Computed values

formula, symmetry, case, method, remark, result
GdIrCl6, C2, -, r²SCAN+rVV10, -, calculated band gap 2.29 eV
La3O4Br, Cmcm, -, DFT-r2SCAN, -, formation energy -3.55 eV/atom
V2WMo, Fm-3m, at 3 GPa, DFT-r2SCAN, -, lowest optical phonon at the zone centre (negative if imaginary) 197.0 cm⁻¹
Au4Cu, I4/mmm, -, DFT-PBEsol, -, lowest optical phonon at the zone centre (negative if imaginary) 49.13 cm⁻¹
Mg2SeS, R-3m, Yb-for-Mg substitution, DFT-HSE06, -, transition level above valence band (+1/0) 1.29 eV; transition level below conduction band (+1/0) 1.61 eV
IrPTe, Pbca, "Sn-for-P substitution, 1/8 substitution", TASK, -, calculated widest gap near the Fermi level 0.956 eV; calculated gap between filled and empty levels 0.000 eV
In2Al2P3As, R3m, +2% uniaxial strain along [0001], DFT-r2SCAN, -, calculated smallest direct gap 1.275 eV
ZnBa3O4, R-3c, -, AM05, -, mean electron effective mass 0.55 m_e
HfSc3N4, P63/mmc, -, G₀W₀@r²SCAN, -, lifetime of electrons at 2 eV by G0W0 6.9 fs; inelastic mean free path of electrons at 2 eV by G0W0 2.7 nm; inelastic mean free path of electrons at 5 eV by G0W0 0.7 nm; lifetime of holes at 2 eV by G0W0 14.6 fs; inelastic mean free path of holes at 2 eV by G0W0 4.6 nm
Zn2Cr3N, P4132, -, DFT-r2SCAN, -, elastic constant (C11) 252 GPa; elastic constant (C12) 70.3 GPa; elastic constant (C44) 97.0 GPa
Mo2RhPt6, C2/m, -, DFT-r2SCAN, -, states at the Fermi level 0.75 per eV per atom
ScGaAlN3, P3m1, "+1.5% biaxial strain in the (0001) plane, other dimensions held", DSH, -, calculated band gap 2.84 eV
RbDyO2(0001)/TiO2(100) [P42/mnm] interface, -, -, r²SCAN+rVV10 with HSE06 band edges, 4f levels left out, valence offset (film less substrate) 2.33 eV; conduction offset (film less substrate) 3.99 eV
I-42d SiO2(100) on Pnnm InS(010), -, -, r²SCAN+rVV10 with HSE06 band edges, -, valence offset (film less substrate) -3.35 eV; conduction offset (film less substrate) 2.59 eV
Na2VSiO7C, P21/m, -, r²SCAN+U, -, net magnetic moment 0.08 μB/atom
FeCuLa2O6, R-3, -, HSEsol, -, formation energy -2.47 eV/atom